Simulation summary

[r2SCAN and r2SCAN+rVV10] KTbGeS4 (space group #4) (remark: signs depend on the cell's orientation): ions' part of the Pockels coefficient (r22) = -2.10 pm/V, ions' part of the Pockels coefficient (r32) = 0.49 pm/V, ions' part of the Pockels coefficient (r52) = -0.70 pm/V, ions' part of the Pockels coefficient (r43) = 0.08 pm/V, ions' part of the Pockels coefficient (r12) = 0.17 pm/V, ions' part of the Pockels coefficient (r61) = -0.06 pm/V
[r2SCAN and r2SCAN+rVV10] ordered Cd0.5Zn0.5Te (space group #115) (remark: signs depend on the cell's orientation): ions' part of the Pockels coefficient (r51) = 0.58 pm/V, ions' part of the Pockels coefficient (r13) = 0.28 pm/V
[r2SCAN and r2SCAN+rVV10] Ge2TeS2 (space group #9) (remark: signs depend on the cell's orientation): ions' part of the Pockels coefficient (r62) = 6.39 pm/V, ions' part of the Pockels coefficient (r21) = 7.37 pm/V, ions' part of the Pockels coefficient (r11) = 6.59 pm/V, ions' part of the Pockels coefficient (r53) = -0.49 pm/V, ions' part of the Pockels coefficient (r31) = 0.45 pm/V, ions' part of the Pockels coefficient (r13) = -0.77 pm/V
[r2SCAN and r2SCAN+rVV10] In3AlAs4 (space group P-43m) (remark: signs depend on the cell's orientation): ions' part of the Pockels coefficient (r41) = 0.95 pm/V
[r2SCAN and r2SCAN+rVV10] sulvanite-type Cu3NbTe4 (remark: signs depend on the cell's orientation): ions' part of the Pockels coefficient (r41) = -0.36 pm/V
[r²SCAN] CdAl4P4Se (space group R3m) (remark: signs depend on the cell's orientation): ions' part of the Pockels coefficient (r33) = 0.38 pm/V, ions' part of the Pockels coefficient (r22) = -0.20 pm/V, ions' part of the Pockels coefficient (r51) = -0.05 pm/V, ions' part of the Pockels coefficient (r13) = -0.25 pm/V
[r2SCAN and r2SCAN+rVV10] BaSr3Bi2O (space group #107) (remark: signs depend on the cell's orientation): ions' part of the Pockels coefficient (r13) = -2.12 pm/V, ions' part of the Pockels coefficient (r33) = 1.47 pm/V, ions' part of the Pockels coefficient (r51) = -1.29 pm/V
[r²SCAN] La3AgSiS7 (space group #173) (remark: signs depend on the cell's orientation): ions' part of the Pockels coefficient (r33) = -0.75 pm/V, ions' part of the Pockels coefficient (r51) = -0.05 pm/V, ions' part of the Pockels coefficient (r13) = 0.06 pm/V, ions' part of the Pockels coefficient (r41) = 0.09 pm/V
[r2SCAN and r2SCAN+rVV10] WMo2Te6 (space group #156) (remark: signs depend on the cell's orientation): ions' part of the Pockels coefficient (r33) = 0.05 pm/V, ions' part of the Pockels coefficient (r22) = 0.03 pm/V, ions' part of the Pockels coefficient (r51) = 0.00 pm/V, ions' part of the Pockels coefficient (r13) = 0.00 pm/V
[r2SCAN and r2SCAN+rVV10] SrLaPSe (space group #160) (remark: signs depend on the cell's orientation): ions' part of the Pockels coefficient (r51) = -1.89 pm/V, ions' part of the Pockels coefficient (r33) = -1.95 pm/V, ions' part of the Pockels coefficient (r13) = -1.74 pm/V, ions' part of the Pockels coefficient (r22) = 0.14 pm/V
[r²SCAN] AgSiP (space group R3m) (remark: signs depend on the cell's orientation): ions' part of the Pockels coefficient (r33) = -0.18 pm/V, ions' part of the Pockels coefficient (r13) = 0.15 pm/V, ions' part of the Pockels coefficient (r22) = -0.12 pm/V, ions' part of the Pockels coefficient (r51) = -0.23 pm/V
[r²SCAN] lithium zinc germanate (space group #31) (remark: signs depend on the cell's orientation): ions' part of the Pockels coefficient (r33) = -0.86 pm/V, ions' part of the Pockels coefficient (r23) = 0.74 pm/V, ions' part of the Pockels coefficient (r13) = 0.61 pm/V, ions' part of the Pockels coefficient (r42) = 0.32 pm/V, ions' part of the Pockels coefficient (r51) = 0.22 pm/V
[r²SCAN] PtSiS (space group #29) (remark: signs depend on the cell's orientation): ions' part of the Pockels coefficient (r23) = 0.44 pm/V, ions' part of the Pockels coefficient (r33) = -0.60 pm/V, ions' part of the Pockels coefficient (r13) = 0.19 pm/V, ions' part of the Pockels coefficient (r42) = -0.05 pm/V, ions' part of the Pockels coefficient (r51) = 0.04 pm/V
[r²SCAN] wurtz-stannite Li2CdGeO4 (remark: signs depend on the cell's orientation): ions' part of the Pockels coefficient (r33) = -0.98 pm/V, ions' part of the Pockels coefficient (r23) = 0.83 pm/V, ions' part of the Pockels coefficient (r13) = 0.70 pm/V, ions' part of the Pockels coefficient (r42) = 0.34 pm/V, ions' part of the Pockels coefficient (r51) = 0.21 pm/V
[r²SCAN] Cu2MgTiSe4 (space group #121) (remark: signs depend on the cell's orientation): ions' part of the Pockels coefficient (r63) = 0.39 pm/V, ions' part of the Pockels coefficient (r41) = 0.92 pm/V
[r²SCAN] bismuth(III) oxide (space group #114) (remark: signs depend on the cell's orientation): ions' part of the Pockels coefficient (r41) = 1.45 pm/V, ions' part of the Pockels coefficient (r63) = -0.18 pm/V
[r²SCAN] LaMg2H7 (space group P41212) (remark: signs depend on the cell's orientation): ions' part of the Pockels coefficient (r41) = 0.27 pm/V
[r²SCAN] Mg2ZnWN4 (space group #121) (remark: signs depend on the cell's orientation): ions' part of the Pockels coefficient (r41) = 0.25 pm/V, ions' part of the Pockels coefficient (r63) = -0.03 pm/V
[r²SCAN] zinc diphosphide (space group #33) (remark: signs depend on the cell's orientation): ions' part of the Pockels coefficient (r42) = 0.28 pm/V, ions' part of the Pockels coefficient (r23) = -0.21 pm/V, ions' part of the Pockels coefficient (r33) = -0.15 pm/V, ions' part of the Pockels coefficient (r13) = 0.00 pm/V, ions' part of the Pockels coefficient (r51) = -0.07 pm/V
[r²SCAN] BiGaO2S (space group #99) (remark: signs depend on the cell's orientation): ions' part of the Pockels coefficient (r51) = 7.62 pm/V, ions' part of the Pockels coefficient (r13) = 4.19 pm/V, ions' part of the Pockels coefficient (r33) = 0.99 pm/V
[r²SCAN] ordered ZnSe0.8S0.2 (space group #156) (remark: signs depend on the cell's orientation): ions' part of the Pockels coefficient (r33) = 0.20 pm/V, ions' part of the Pockels coefficient (r13) = -0.25 pm/V, ions' part of the Pockels coefficient (r51) = -0.22 pm/V, ions' part of the Pockels coefficient (r22) = -0.04 pm/V
[r2SCAN and r2SCAN+rVV10] In7S10 (space group #155) (remark: signs depend on the cell's orientation): ions' part of the Pockels coefficient (r41) = -1.38 pm/V, ions' part of the Pockels coefficient (r11) = 0.21 pm/V
[r²SCAN] ordered In0.25Al0.75P (space group #215) (remark: signs depend on the cell's orientation): ions' part of the Pockels coefficient (r41) = 0.39 pm/V
[r2SCAN and r2SCAN+rVV10] defect chalcopyrite zinc aluminum telluride (remark: signs depend on the cell's orientation): ions' part of the Pockels coefficient (r41) = -0.23 pm/V, ions' part of the Pockels coefficient (r63) = -0.10 pm/V, ions' part of the Pockels coefficient (r51) = 0.06 pm/V, ions' part of the Pockels coefficient (r13) = -0.03 pm/V